Q: What does DFT (PBEsol) give for Co2B (space group I4/mcm)?
A: The volume of the conventional unit cell (Z = 4) is 100.3 Å³.

Q: What does DFT (PBEsol) give for rhombohedral ScY₃O₆ (scandium yttrium oxide) (space group R3)?
A: The volume of the conventional unit cell (hexagonal axes, Z = 3) is 405.5 Å³ and the volume per atom is 13.52 Å³.

Task: estimate the SevenNet-l3i5 (machine-learned potential) result for trigonal Ge₂Sn₄Se₅Te (space group P3m1).
Answer: cell volume V 331.3 Å³ and number of formula units Z 1

Q: What does PET-OMAD-S (machine-learned potential) give for BaMgAu (space group P-62m)?
A: The volume of the conventional unit cell (Z = 3) is 254.7 Å³ and the volume per atom is 28.30 Å³.

Task: estimate the SevenNet-0 (machine-learned potential) result for rhombohedral NaRhF₆ (sodium rhodium fluoride) (space group R3̄) (remark: doubtful: it relaxed to a cell whose proportions differ from the given one's by over 8%).
Answer: unit cell volume (hexagonal axes) 380.1 Å³ and number of formula units Z 3

Task: estimate the hybrid DFT (HSE06) result for SiONH (space group P32).
Answer: cell volume V 126.1 Å³, number of atoms in the cell 12 and volume per atom 10.51 Å³

Task: estimate the r2SCAN+rVV10 result for trigonal Ga₂GeSb (space group P3̄m1).
Answer: conventional cell volume (8 atoms) 191.0 Å³

Task: estimate the DFT (r2SCAN) result for monoclinic potassium fluorozirconate (space group C2/c).
Answer: unit cell volume (Z = 4) 517.3 Å³

Task: estimate the hybrid DFT (HSE06) result for trigonal Hg₂ZnSSe₂ (space group P3m1).
Answer: volume of the unit cell (Z = 2) 313.5 Å³ and volume per atom 26.13 Å³

Task: estimate the DFT (PBEsol) result for monoclinic Sc₂InN₃ (scandium indium nitride) (space group C2/m).
Answer: volume of the unit cell (24 atoms) 279.0 Å³

Q: What does r2SCAN+rVV10 give for monoclinic Rb₅GaBr₆ (rubidium gallium bromide) (space group C2/m)?
A: The unit cell volume (Z = 2) is 919.7 Å³ and the volume per atom is 38.32 Å³.

Q: What does r2SCAN+rVV10 give for triclinic C₂₄H₂₀I₈N₂ (space group P1̄)?
A: The unit cell volume (54 atoms) is 772.7 Å³.

Task: estimate the HSE06+D3 result for tetragonal MgHg₄Te₅ (magnesium mercury telluride) (space group I4̄m2).
Answer: volume of the unit cell (20 atoms) 664.0 Å³

Q: What does DFT (PBEsol) give for Be3Hg3SeTe5 (space group P3m1)?
A: The cell volume (Z = 1) is 325.1 Å³.

Task: estimate the DFT (r2SCAN) result for orthorhombic strontium stannate (space group Imma).
Answer: unit cell volume (Z = 4) 266.7 Å³ and volume per atom 13.33 Å³

Task: estimate the PET-OMat-S (machine-learned potential) result for K5Co2S4Br (space group I4mm).
Answer: unit cell volume 666.5 Å³, number of atoms in the cell 24 and volume per atom 27.77 Å³